r²SCAN+U predicts that a (0 0 1)-oriented Ba2FeO4 surface (space group P2_1/c) (terminated by Ba over O, from the bulk band edges) has a CBM depth below vacuum of 2.5 eV.

HSE06+D3 gives a sheet of Sb2SeTe2 (space group P-1) (1 layer) a CBM depth below vacuum of 4.3 eV.

HSE06 predicts that a (1 1 0)-oriented thorium(IV) oxide surface (space group Fm-3m) (terminated by ThO2 over ThO2, from the bulk band edges) has a CBM depth below vacuum of -0.5 eV.

r2SCAN gives a (1 1 0)-oriented zircon-type yttrium orthoarsenate surface (terminated by 2 O over YAs, from the bulk band edges) a CBM depth below vacuum of 3.5 eV.

r²SCAN+rVV10 gives the (001) surface of C8H4ClN2OTl (space group P21/c) (ending in half a plane of H over Cl, from the bulk band edges) a CBM depth below vacuum of 3.2 eV.

HSE06 gives a (1 1 1)-oriented HP2-silicon(IV) sulfide surface (terminated by S over Si and 4 S, from the bulk band edges) a CBM depth below vacuum of 3.5 eV.

HSE06 gives a (0 0 1)-oriented BaW2O6 surface (space group C2/m) (terminated by a half layer of Ba over 3 O, from the bulk band edges) a CBM depth below vacuum of 0.4 eV.

r2SCAN gives a (1 0 -1)-oriented α-Sr2Cu(BO3)2 surface (terminated by O (out of BO) over Sr, B (out of BO) and O, from the bulk band edges) a CBM depth below vacuum of 3.0 eV.

r²SCAN+D3(BJ) gives a nanosheet of aurous iodide (space group C2/m) (4-layer stack) a CBM depth below vacuum of 3.3 eV.

LDA predicts that a (11-20)-oriented Na2TiTeO6 surface (space group R-3) (d_slab = 10.8 Å) has a CBM depth below vacuum of 4.8 eV.

HSE06 predicts that a (1 1 1)-oriented monoclinic aluminum orthoniobate surface (space group C2/m) (terminated by O over NbO and Al, from the bulk band edges) has a CBM depth below vacuum of 3.8 eV.

r²SCAN+rVV10 gives the (100) surface of LiO3 (space group Imm2) (5.4 Å film) a CBM depth below vacuum of 4.9 eV.

r2SCAN gives the (110) surface of GdVO4 (space group I41/amd) (ending in 2 O over GdV, from the bulk band edges) a CBM depth below vacuum of 4.7 eV.

r2SCAN predicts that the (111) surface of Sr2GaSbO6 (space group Fm-3m) (ending in half a plane of Ga over SrO3, from the bulk band edges) has a CBM depth below vacuum of 3.1 eV.

r²SCAN+D3(BJ) predicts that a (0 1 0)-oriented Sr5CaO6 surface (space group C2/m) (d_slab = 16.1 Å) has a CBM depth below vacuum of 0.9 eV.

r2SCAN gives a (01-12)-oriented In2(CN2)3 surface (space group R-3c) (terminated by N over C, from the bulk band edges) a CBM depth below vacuum of 4.1 eV.

r2SCAN predicts that the (102) surface of Cu2GaBS4 (space group I-4) (ending in S over Cu2GaBS2, from the bulk band edges) has a CBM depth below vacuum of 3.3 eV.

r2SCAN predicts that a (2 1 0)-oriented Ag2B2Se3S surface (space group C2) (terminated by Se over AgB2Se, from the bulk band edges) has a CBM depth below vacuum of 3.6 eV.

r²SCAN+U gives a (10-11)-oriented indium manganite surface (space group P6_3/mmc) (terminated by a half layer of In over 2 O, from the bulk band edges) a CBM depth below vacuum of 4.0 eV.

r2SCAN predicts that a (1 0 3)-oriented BaCu2S2 surface (space group I4/mmm) (terminated by Cu over S, from the bulk band edges) has a CBM depth below vacuum of 3.1 eV.

r2SCAN predicts that a (2 0 -1)-oriented Li4Ca2MgSi2N6 surface (space group C2/m) (terminated by Li2Si over 2 N, from the bulk band edges) has a CBM depth below vacuum of -0.5 eV.

r2SCAN predicts that a (0 1 1)-oriented Sc2SeS2 surface (space group Immm) (terminated by S over Sc, from the bulk band edges) has a CBM depth below vacuum of 4.6 eV.

HSE06 gives the (110) surface of Cs3MnF7 (space group P4/mbm) (ending in half a plane of Cs2F2 over Cs, from the bulk band edges) a CBM depth below vacuum of 2.9 eV.

r2SCAN gives a (1 0 0)-oriented RbAg3Se2 surface (space group C2/m) (d_slab = 15.0 Å) a CBM depth below vacuum of 3.8 eV.